Calculated properties

Task: estimate the r²SCAN result for Sb<sub>3</sub>O<sub>4</sub>I (P4/mmm, no. 123).
Answer: unit-cell volume (Z = 1) 142.2 Å³

Q: What does r2SCAN+rVV10 give for AgNbBr6 (R-3)?
A: The conventional cell volume (hexagonal axes, 24 atoms) is 672.7 Å³.

Q: What does GGA-PBEsol give for Zr2TiCo3Cu6 (Fmmm)?
A: The unit cell volume is 611.5 Å³ and the number of formula units Z is 4.

Task: estimate the PET-OMat-S (machine-learned potential) result for Rb<sub>2</sub>SnH<sub>6</sub> (Fm-3m, no. 225).
Answer: unit cell volume 656.1 Å³ and number of formula units Z 4

Q: What does vdW-DF-cx give for KCaBiI<sub>6</sub> (R3, no. 146)?
A: The cell volume (hexagonal axes, Z = 3) is 1201 Å³.

Q: What does LAK give for Na2RbAsF6 (Fm-3m)?
A: The unit cell volume is 787.4 Å³, the number of atoms in the cell is 40 and the volume per atom is 19.68 Å³.

Task: estimate the GGA-PBEsol result for InGa3AlSb5 (R3m).
Answer: unit cell volume (hexagonal axes) 896.2 Å³, number of formula units Z 3 and volume per atom 29.87 Å³

Task: estimate the r²SCAN result for Pt<sub>2</sub>Sb (Cmc2<sub>1</sub>, no. 36).
Answer: unit cell volume (Z = 8) 434.9 Å³ and volume per atom 18.12 Å³

Q: What does HISS give for CaTe (calcium monotelluride) (P6<sub>3</sub>/mmc, no. 194)?
A: The conventional cell volume (Z = 2) is 131.4 Å³ and the volume per atom is 32.86 Å³.

Task: estimate the BLYP result for cubic caesium silver bismuth bromide.
Answer: cell volume V 1632 Å³, number of formula units Z 4 and volume per atom 40.80 Å³

Q: What does GGA-PBEsol give for SrCaPb<sub>2</sub>S<sub>6</sub> (I-42m, no. 121)?
A: The unit cell volume is 533.9 Å³ and the number of formula units Z is 2.

Task: estimate the HSE12s result for TiNb3C3 (R3m).
Answer: cell volume V (hexagonal axes) 252.6 Å³, number of formula units Z 3 and volume per atom 12.03 Å³

Task: estimate the r2SCANh result for BaMg<sub>17</sub>Zn<sub>18</sub>Se<sub>18</sub>S<sub>18</sub> (P3m1, no. 156).
Answer: unit-cell volume (Z = 1) 1668 Å³

Task: estimate the r²SCAN result for MgTiSi<sub>2</sub>O<sub>7</sub> (C2, no. 5).
Answer: cell volume V (22 atoms) 236.5 Å³

Q: What does r2SCAN+U+rVV10 give for MnGe2O6 (P42/mnm)?
A: The cell volume (Z = 2) is 166.5 Å³.

Q: What does GGA-PBEsol give for CrSi<sub>2</sub> (chromium disilicide) (I4/mmm, no. 139)?
A: The unit-cell volume (Z = 2) is 69.67 Å³.

Task: estimate the r²SCAN result for Ba<sub>2</sub>SrCaS<sub>4</sub> (P2/m, no. 10).
Answer: cell volume V 233.0 Å³ and number of formula units Z 1

Task: estimate the vdW-DF-cx result for KLi<sub>3</sub>Ta<sub>4</sub>O<sub>12</sub> (Im-3, no. 204).
Answer: volume of the conventional unit cell 442.5 Å³ and number of formula units Z 2

Q: What does PET-OMat-S (machine-learned potential) give for Ni<sub>5</sub>GeAl (P4/mmm, no. 123)?
A: The unit cell volume (Z = 1) is 86.26 Å³ and the volume per atom is 12.32 Å³.

Q: What does PBE+rVV10L give for RuSe<sub>2</sub> (ruthenium diselenide) (Pa-3, no. 205)?
A: The unit-cell volume (Z = 4) is 213.6 Å³.

Q: What does GGA-PBEsol give for GdPdSb2 (P4/nmm)?
A: The cell volume V is 182.8 Å³, the number of formula units Z is 2 and the volume per atom is 22.85 Å³.

Task: estimate the r²SCAN result for Ni<sub>6</sub>InAs (P4/mmm, no. 123).
Answer: cell volume 94.80 Å³, number of formula units Z 1 and volume per atom 11.85 Å³

Task: estimate the GGA-PBEsol result for NiZnAs (P4/nmm, no. 129).
Answer: unit cell volume (6 atoms) 84.61 Å³

Q: What does r²SCAN give for NaTi2Se2S (P-3m1)?
A: The cell volume V (6 atoms) is 113.6 Å³.

Task: estimate the r2SCAN+U result for melilite-type K<sub>2</sub>CoV<sub>2</sub>O<sub>7</sub>.
Answer: unit cell volume (Z = 2) 398.6 Å³

Task: estimate the r2SCAN+rVV10 result for AgAlTeSe (I2<sub>1</sub>2<sub>1</sub>2<sub>1</sub>, no. 24).
Answer: unit cell volume (Z = 4) 434.6 Å³

Q: What does TM give for ScBN2 (R3m)?
A: The unit cell volume (hexagonal axes, Z = 6) is 238.1 Å³ and the volume per atom is 9.921 Å³.

Task: estimate the MACE-MPA-0 (machine-learned potential) result for IrCuAl<sub>2</sub> (P-6m2, no. 187).
Answer: cell volume V 55.91 Å³ and number of atoms in the cell 4

Q: What does r²SCAN give for PtInSn (F-43m, no. 216)?
A: The cell volume V is 265.7 Å³ and the number of atoms in the cell is 12.

Task: estimate the TM result for LaTaSbO (P4/nmm).
Answer: volume of the unit cell (8 atoms) 167.2 Å³

Q: What does r²SCAN give for BaTl<sub>2</sub>Se<sub>2</sub>O<sub>8</sub> (R-3m, no. 166)?
A: The volume of the unit cell (hexagonal axes) is 664.2 Å³ and the number of atoms in the cell is 39.

Task: estimate the PET-OMAD-S (machine-learned potential) result for pyrite-type RuS2 (Pa-3).
Answer: unit-cell volume (12 atoms) 173.6 Å³ and volume per atom 14.47 Å³